DFT results

orthorhombic GeHfMo (Pnma), (100) biaxial strain, ε = +3% / GGA-PBEsol / lowest ω_opt(Γ) (< 0 if imaginary): 75.19 cm⁻¹
tetragonal Ba2N4TiZr (P4mm), (001) biaxial strain, ε = +1.2% / HSE06 / lowest ω_opt(Γ) (< 0 if imaginary): 78.83 cm⁻¹
delta-AuSn (P63/mmc), +1% axial strain in the [11-20] direction / GGA-PBEsol (remark: doubtful: the k-mesh, or the interpolation on it, may be too coarse) / lowest ω_opt(Γ) (< 0 if imaginary): 52.98 cm⁻¹ / λ: 0.487 / 300 K electron mean free path: 10.53 nm
cubic AuBiCaSr (F-43m) / N12 / lowest ω_opt(Γ) (< 0 if imaginary): 47.36 cm⁻¹
rhombohedral Pd3Si2 (R-3m) / HSE06 / lowest ω_opt(Γ) (< 0 if imaginary): 59.31 cm⁻¹
Ca2Au2AsP (P3m1), +1.8% shear strain between [0001] and [11-20] / SG4 / lowest ω_opt(Γ) (< 0 if imaginary): 24.55 cm⁻¹
orthorhombic CSi (Imm2), (100) biaxial strain, ε = +0.8% / r²SCAN / lowest ω_opt(Γ) (< 0 if imaginary): 271.9 cm⁻¹ / average lattice thermal conductivity at 300 K: 206.1 W m⁻¹ K⁻¹ / isotropic average of the lattice thermal conductivity tensor at 300 K in the absence of isotopic disorder: 225.1 W m⁻¹ K⁻¹; vs observed: unstrained CSi (hexagonal (4H/6H)): thermal conductivity 500 W/(m K)
trigonal CSiSn2 (P3m1), -1% axial strain in the [0001] direction / GGA-PBEsol / lowest ω_opt(Γ) (< 0 if imaginary): 50.25 cm⁻¹
orthorhombic BiEuPd6 (Cmmm) / SevenNet-l3i5 (machine-learned potential) / lowest ω_opt(Γ) (< 0 if imaginary): 42.39 cm⁻¹
rhombohedral O12PY6 (R-3) / HSE06 / lowest ω_opt(Γ) (< 0 if imaginary): 91.74 cm⁻¹
tetragonal Fe4Si3Zr (P4/mmm) / HSE06 / lowest ω_opt(Γ) (< 0 if imaginary): 186.4 cm⁻¹
ZnO (R3m) / MACE-MPA-0 (machine-learned potential) / lowest ω_opt(Γ) (< 0 if imaginary): 57.37 cm⁻¹
TlGaCl2F4 (C2/m) / r²SCAN+D3(BJ)-ATM / lowest ω_opt(Γ) (< 0 if imaginary): 82.03 cm⁻¹ / average high-frequency dielectric constant: 3.229 / mean long-wavelength refractive index: 1.797
tetragonal CaPd2Zr (P4/mmm) / GGA-PBEsol / lowest ω_opt(Γ) (< 0 if imaginary): 93.26 cm⁻¹
cubic AgAsF6Rb2 (Fm-3m), same cell size and shape as Rb2NaAsF6 / N12 / lowest ω_opt(Γ) (< 0 if imaginary): -65.94 cm⁻¹ / average high-frequency dielectric constant: 2.899 / mean long-wavelength refractive index: 1.703 / birefringence (n_e − n_o): 0.000
RbNa2H2F (I4/mmm) / HSE06 / lowest ω_opt(Γ) (< 0 if imaginary): -154.3 cm⁻¹
trigonal PtSSe (P-3m1) / r²SCAN+D3(BJ) / lowest ω_opt(Γ) (< 0 if imaginary): 32.19 cm⁻¹
HfV3P2 (I4mm) / r²SCAN / lowest ω_opt(Γ) (< 0 if imaginary): 122.3 cm⁻¹
hexagonal BP (P-6m2), -2% axial strain in the [1-100] direction / r²SCAN+rVV10 / lowest ω_opt(Γ) (< 0 if imaginary): 39.23 cm⁻¹
monoclinic CsIn2KO2 (Cm) / GGA-PBEsol / lowest ω_opt(Γ) (< 0 if imaginary): 54.69 cm⁻¹
tetragonal Al4InN5 (I-4) / r²SCAN / lowest ω_opt(Γ) (< 0 if imaginary): 204.3 cm⁻¹ / average lattice thermal conductivity at 300 K: 78.18 W m⁻¹ K⁻¹ / phonon thermal conductivity κ_ph in the plane normal to c at 300 K: 80.61 W m⁻¹ K⁻¹ / lattice thermal conductivity κ_L along c at 300 K: 73.32 W m⁻¹ K⁻¹ / isotropic average of the lattice thermal conductivity tensor at 300 K in the absence of isotopic disorder: 78.43 W m⁻¹ K⁻¹
Ti3Mo3Ge2Si (P-62m), +2% uniaxial strain along [0001] / HSE06 / lowest ω_opt(Γ) (< 0 if imaginary): 104.7 cm⁻¹
Ba2SrRuS6 (R-3) / r²SCAN (remark: not the ground state; doubtful) / lowest ω_opt(Γ) (< 0 if imaginary): -83.25 cm⁻¹
rhombohedral PSc2Sn (R-3m) / SevenNet-0 (machine-learned potential) / lowest ω_opt(Γ) (< 0 if imaginary): 96.35 cm⁻¹
orthorhombic AlLaSe2 (Pmn21) / r²SCAN / lowest ω_opt(Γ) (< 0 if imaginary): 57.31 cm⁻¹
orthorhombic NO3Sr2Ta (Cmcm) / GGA-PBEsol / lowest ω_opt(Γ) (< 0 if imaginary): -81.36 cm⁻¹
MgAuP (P4/nmm) / GGA-PBEsol / lowest ω_opt(Γ) (< 0 if imaginary): -106.4 cm⁻¹
Cd2STe (Pmn21), at 2 GPa / PET-OMAD-S (machine-learned potential) / lowest ω_opt(Γ) (< 0 if imaginary): 25.67 cm⁻¹
rhombohedral F6ZnZr (R-3), +1.6% axial strain in the [0001] direction / GGA-PBEsol / lowest ω_opt(Γ) (< 0 if imaginary): 26.81 cm⁻¹ / average high-frequency dielectric constant: 2.231 / mean long-wavelength refractive index: 1.494 / birefringence (n_e − n_o): 0.007
rhombohedral AcCsSeTe (R3m) / PET-OMat-S (machine-learned potential) / lowest ω_opt(Γ) (< 0 if imaginary): 44.19 cm⁻¹
Hf4ZnN2S (P-6m2) / MACE-MPA-0 (machine-learned potential) / lowest ω_opt(Γ) (< 0 if imaginary): 50.15 cm⁻¹
trigonal NbP2Sb2Ti3 (P3m1) / r²SCAN / lowest ω_opt(Γ) (< 0 if imaginary): 97.67 cm⁻¹